* Cs2In2SiSe6 (space group I4/mcm): HSE magnetic moment 0.00 μB/formula unit
* trigonal MnCoS2 (space group P3m1, #156): r²SCAN magnetic moment 0.00 μB/formula unit
* rhombohedral Ti2MnZnO6 (space group R3, #146): r2SCAN+U magnetic moment 0.00 μB/formula unit
* monoclinic Cu2ZnAu3Ni6 (space group C2/m, #12): r²SCAN (remark: another spin order may be lower) magnetic moment 3.22 μB/formula unit
* Ta3Co2Sb2 (space group I4/mmm): r²SCAN magnetic moment 0.00 μB/formula unit
* MgMn2O4 (space group I41/amd): r2SCAN+U magnetic moment 0.00 μB/formula unit
* orthorhombic Zn2Co3MnMoHf (space group Pmm2, #25): r²SCAN magnetic moment 1.4 μB/formula unit
* Rb2LiUSe4 (space group P2/m): r2SCAN+rVV10 magnetic moment 0.00 μB/formula unit
* orthorhombic selenium(IV) oxide (space group P212121, #19): r2SCAN+D4 magnetic moment 0.00 μB/formula unit
* NbNiB (space group P-62m): r²SCAN magnetic moment 0.00 μB/formula unit
* rhombohedral bismuth indate (space group R-3, #148): r2SCAN+rVV10 magnetic moment 0.00 μB/formula unit
* MgRuAl (space group Pmmm): HSE magnetic moment 0.40 μB/formula unit
* monoclinic Nb4Fe2Na2O13 (space group C2/m, #12): r²SCAN magnetic moment 0.00 μB/formula unit
* trigonal NaSi2H (space group P3m1, #156): r2SCAN+rVV10 magnetic moment 0.00 μB/formula unit
* monoclinic Nb3CsO8 (space group P21/m, #11): r²SCAN magnetic moment 0.00 μB/formula unit
* trigonal Al2CuCo3Zr2 (space group P3m1, #156): r²SCAN magnetic moment 0.00 μB/formula unit
* Na3Ba5Pt (space group I4mm): r²SCAN magnetic moment 0.00 μB/formula unit
* RuPt8 (space group I4/mmm): r²SCAN magnetic moment 5.55 μB/formula unit
* SrZr4C3N2 (space group R-3m): r²SCAN magnetic moment 0.00 μB/formula unit
* tetragonal W3Ta2Zr2O2 (space group I4/mmm, #139): r2SCAN+rVV10 magnetic moment 0.00 μB/formula unit
* orthorhombic Pd4NdLa2Mg4 (space group Immm, #71): GGA-PBEsol (remark: another spin order may be lower) magnetic moment 3.69 μB/formula unit
* tetragonal Ni4Fe2GeSi (space group P4/mmm, #123): r²SCAN (remark: another spin order may be lower) magnetic moment 7.22 μB/formula unit
* Na8VP4 (space group Fd-3m): r²SCAN magnetic moment 1.00 μB/formula unit
* VPt2Al4 (space group R-3m): r²SCAN magnetic moment 2.51 μB/formula unit
* rhombohedral MnSc3Mg2S8 (space group R-3m, #166): LDA+SOC (remark: doubtful: the smearing may have much effect on the result; another spin order may be lower) magnetic moment 4.03 μB/formula unit
* RbTiCdAs2 (space group Imma): r²SCAN (remark: the magnetic order is undecided) magnetic moment 1.0 μB/formula unit
* monoclinic Co5Te8 (space group C2/m, #12): N12 (remark: another spin order may be lower) magnetic moment 0.64 μB/formula unit
* orthorhombic RhCaGe (space group Pnma, #62): r²SCAN magnetic moment 0.00 μB/formula unit
* MgMnCoPt (space group P-42m): HSE12 (remark: another spin order may be lower) magnetic moment 5.69 μB/formula unit
* trigonal Ag2Pd (space group P-3m1, #164): r²SCAN magnetic moment 0.00 μB/formula unit
* cubic Rh3Cr (space group Pm-3m, #221): GGA-PBEsol (remark: other calculations of this phase find no net moment) magnetic moment 1.14 μB/formula unit
* tetragonal Zn3Sn2CuO6 (space group P4mm, #99): r2SCAN+rVV10 magnetic moment 0.22 μB/formula unit